First-principles data

[r2SCAN+rVV10] tetragonal CdAl22SiSb24 (P-42m, no. 111): mass density = 4.32 g/cm3, formation energy ΔEcp relative to the most competing phases = 34 meV atom⁻¹, cohesion energy = 3.43 eV per atom, N(EF) = 0.15 per eV per atom
[r2SCAN+rVV10] amorphous 97.4HfO2-2.6Al2O3 (mol%) (remark: a learned potential made the glass): ρ = 9.19 g/cm3
[r²SCAN] orthorhombic Ti2IrSi2 (Immm, no. 71): mass density = 7.757 g/cm3, nearest-neighbor distance averaged over all atoms = 2.461 Å, cell length a = 3.751 Å, b-axis length = 5.126 Å, lattice parameter c = 7.662 Å, average distance from the Ir site to its 4 nearest neighbors = 2.350 Å
[r²SCAN] orthorhombic ReNiSiP (Pmn21, no. 31): mass density = 9.68 g/cm3, cohesion energy = 5.52 eV per atom
[r2SCAN+rVV10] hexagonal Al2Te2S (P61, no. 169): mass density = 3.91 g/cm3, formation energy ΔEcp relative to the most competing phases = 58 meV atom⁻¹, cohesion energy = 3.83 eV per atom
[r²SCAN] orthorhombic Sc3Mn2RuGe3 (Amm2, no. 38): mass density = 6.11 g/cm3
[r²SCAN] Co74B13Hf13 metallic glass (remark: a learned potential made the glass): ρ = 9.944 g/cm3, energy of formation from the elements = -0.057 eV per atom
[r2SCAN+U] Y3MoO7 (C2221): mass density = 5.48 g/cm3
[r2SCAN+rVV10] amorphous 85.1ZnO-10.3Al2O3-4.6In2O3 (mol%) (remark: a learned potential made the glass): ρ = 5.115 g/cm3, Young's modulus = 97.090 GPa, average cation coordination number = 4.234, bond length (mean) = 1.964 Å, energy of formation from the elements = -1.903 eV per atom
[r²SCAN] tetragonal Sc3ZrSn2 (P-4m2, no. 115): mass density = 5.403 g/cm3, nearest-neighbor distance averaged over all atoms = 3.007 Å, cell length a = 4.260 Å, lattice parameter c = 7.848 Å, average distance from the Sn site to its 9 nearest neighbors = 3.049 Å
[r2SCAN+U] hexagonal TiNb2O5 (P63/mmc, no. 194): mass density = 5.48 g/cm3, formation energy ΔEcp relative to the most competing phases = 312 meV atom⁻¹, N(EF) = 0.25 per eV per atom
[r²SCAN] cubic MgHf3O4 (Pm-3m, no. 221): mass density = 11.21 g/cm3, nearest-neighbor distance averaged over all atoms = 2.260 Å, cell length a = 4.521 Å, average distance from the O site to its 6 nearest neighbors = 2.260 Å
[r2SCAN+rVV10] monoclinic Ge4Te3Se (P2/c, no. 13): mass density = 6.04 g/cm3, formation energy ΔEcp relative to the most competing phases = 60 meV atom⁻¹, cohesion energy = 3.36 eV per atom
[r²SCAN] orthorhombic Nb2WSi6 (C222, no. 21): mass density = 7.030 g/cm3, nearest-neighbor distance averaged over all atoms = 2.550 Å, cell length a = 4.720 Å, b-axis length = 8.249 Å, lattice parameter c = 6.530 Å, average distance from the Nb site to its 10 nearest neighbors = 2.681 Å
[r²SCAN] rhombohedral Sr3CuAg2As3 (R32, no. 155): mass density = 5.804 g/cm3, nearest-neighbor distance averaged over all atoms = 2.744 Å, cell length a = 7.617 Å, lattice parameter c = 13.10 Å, average distance between Cu and its 3 nearest neighbours = 2.406 Å, average distance between Ag and its 3 nearest neighbours = 2.608 Å
[r²SCAN] tetragonal BaHf5Sn3 (P4/mmm, no. 123): mass density = 10.05 g/cm3, formation energy ΔEcp relative to the most competing phases = 136 meV atom⁻¹, cohesion energy = 5.16 eV per atom, N(EF) = 0.82 per eV per atom